Computed values

LDA predicts that Na2InAlSe2S2 (C2) has a directionally averaged hole effective mass (harmonic mean) of 0.578 m_0 and an alloy formation enthalpy from the I-4 parent compounds Na2InAlSe4 and Na2InAlS4 of 2.069 meV per atom. PBEsol predicts that Ga2ZnSe3Te (P1) has a directionally averaged hole effective mass (harmonic mean) of 0.231 m_0, a G_H of 24.32 GPa, a Young's modulus E in the Hill approximation of 60.75 GPa, a frequency of the highest optical mode at Γ in the computed cell of 243.4 cm⁻¹, a ν_VRH of 0.249 and a polycrystalline longitudinal sound velocity of 3.676 km s⁻¹. In the lab, unstrained CdSe (P63mc) shows a hole mass of 0.6 m_e (density-of-states). r2SCAN gives zinc-blende CdSe (F-43m) (+1.6% (110) biaxial strain) a directionally averaged hole effective mass (harmonic mean) of 0.232 m_0, an E_strain of 3.201 meV per atom and a direction-averaged in-plane stress σ_ip (positive for tension) of 1.243 GPa. r2SCAN gives Mg4RbSb3 (P4/mmm) (+0.5% uniaxial strain parallel to [001]) a directionally averaged hole effective mass (harmonic mean) of 0.566 m_0, an E_strain of 0.080 meV per atom and a longitudinal stress in uniaxial tension (+) or compression (−) of 0.161 GPa. r2SCAN predicts that SnCs2Cl2At2 (I4/mmm) has a directionally averaged hole effective mass (harmonic mean) of 0.332 m_0. PBEsol predicts that AlScPAs (P3m1) has a directionally averaged hole effective mass (harmonic mean) of 0.391 m_0, a G_H of 13.76 GPa, a Young's modulus E in the Hill approximation of 38.65 GPa, a single-crystal elastic constant C11 of 93.43 GPa and a single-crystal elastic constant C12 of 51.28 GPa. MS-PBEl gives LiLa2O3H (Immm) (+4.5% shear strain between [100] and [010]) a directionally averaged hole effective mass (harmonic mean) of 0.971 m_0. rVV10 gives LuScTe3 (Cmc21) a directionally averaged hole effective mass (harmonic mean) of 0.363 m_0. WC gives K2NaSbS2Se2 (Fmm2) a directionally averaged hole effective mass (harmonic mean) of 1.136 m_0. PBEsol predicts that InScY6N8 (P2/m) (+0.8% uniaxial strain parallel to [100]) has a directionally averaged hole effective mass (harmonic mean) of 0.431 m_0, an E_strain of 0.733 meV per atom and a longitudinal stress in uniaxial tension (+) or compression (−) of 2.236 GPa. AM05 gives Li3BiO4 (I-43m) (remark: doubtful) a directionally averaged hole effective mass (harmonic mean) of 2.354 m_0. PBEsol predicts that Cu2C2N2SeS (Pc) (superlattice with a 2 + 2 repeat) has a directionally averaged hole effective mass (harmonic mean) of 0.557 m_0, a G_H of 16.40 GPa, a Young's modulus E in the Hill approximation of 44.51 GPa, a ν_VRH of 0.357, a polycrystalline longitudinal sound velocity of 4.667 km s⁻¹ and a transverse acoustic velocity v_T in polycrystalline form of 2.203 km s⁻¹. PBEsol gives Ta3NaCs2O9 (P-3m1) (remark: doubtful) a directionally averaged hole effective mass (harmonic mean) of 0.855 m_0. r2SCAN gives Pb2SrO2Br2 (C2/m) (remark: doubtful) a directionally averaged hole effective mass (harmonic mean) of 3.054 m_0. r2SCAN gives Co2SbAsSe2 (P21) a directionally averaged hole effective mass (harmonic mean) of 0.443 m_0. r2SCAN predicts that GaIrTiSr (F-43m) has a directionally averaged hole effective mass (harmonic mean) of 0.482 m_0. LDA gives HgPb2S2Br2 (C2/m) (remark: doubtful: it relaxed to a cell whose proportions differ from the given one's by over 8%) a directionally averaged hole effective mass (harmonic mean) of 0.884 m_0, a G_H of 12.97 GPa, a Young's modulus E in the Hill approximation of 34.92 GPa, a ν_VRH of 0.346, a polycrystalline longitudinal sound velocity of 2.783 km s⁻¹ and a transverse acoustic velocity v_T in polycrystalline form of 1.351 km s⁻¹. mBJ predicts that AuYO2 (P63/mmc) (remark: doubtful) has a directionally averaged hole effective mass (harmonic mean) of 0.845 m_0. r2SCAN predicts that AlFeNaH6 (P312) (-1.5% (0001) biaxial strain) (remark: doubtful) has a directionally averaged hole effective mass (harmonic mean) of 6.287 m_0. r2SCAN predicts that VTl2I5Br (I4mm) (remark: doubtful: the gap is so narrow that the bands may be inverted) has a directionally averaged hole effective mass (harmonic mean) of 0.890 m_0. PBEsol+D3 predicts that Al6PAs5 (C222) has a directionally averaged hole effective mass (harmonic mean) of 0.250 m_0. PBEsol gives CaPbTi2O6 (Pmm2) (remark: doubtful) a directionally averaged hole effective mass (harmonic mean) of 1.377 m_0. r2SCAN gives HgRbK3P2 (R3m) (remark: doubtful) a directionally averaged hole effective mass (harmonic mean) of 2.279 m_0. WC gives SnKAs (P63mc) a directionally averaged hole effective mass (harmonic mean) of 0.312 m_0. PBEsol predicts that In4CsI5 (I4/m) has a directionally averaged hole effective mass (harmonic mean) of 0.572 m_0, a single-crystal elastic constant C11 of 34.13 GPa, a single-crystal elastic constant C12 of 9.14 GPa, a single-crystal elastic constant C13 of 3.03 GPa and a single-crystal elastic constant C33 of 39.81 GPa. r2SCAN gives Al3InP2SbAs (Cm) (-2% (100) biaxial strain) a directionally averaged hole effective mass (harmonic mean) of 0.263 m_0, an E_strain of 10.05 meV per atom and a direction-averaged in-plane stress σ_ip (positive for tension) of -3.391 GPa. PBEsol gives SrBaCs2Sb2 (Pmma) (superlattice with a 2 + 2 repeat) a directionally averaged hole effective mass (harmonic mean) of 1.157 m_0. LAK gives FeBiTe (P21/c) a directionally averaged hole effective mass (harmonic mean) of 0.563 m_0. AK13 gives Al4GaAs2Sb3 (I-4m2) (ε_biax = -1.5% in the (001) plane, all other strains zero) a directionally averaged hole effective mass (harmonic mean) of 0.269 m_0. GAM predicts that Sc2In2YN5 (C2/m) (remark: doubtful) has a directionally averaged hole effective mass (harmonic mean) of 0.728 m_0. r2SCAN gives Sc2Zr2O7 (C2/m) (remark: doubtful) a directionally averaged hole effective mass (harmonic mean) of 2.717 m_0. r2SCAN gives SrCdPBr (R3m) a directionally averaged hole effective mass (harmonic mean) of 0.366 m_0, a single-crystal elastic constant C11 of 80.10 GPa, a single-crystal elastic constant C12 of 21.26 GPa, a single-crystal elastic constant C13 of 6.59 GPa and a single-crystal elastic constant C33 of 24.20 GPa.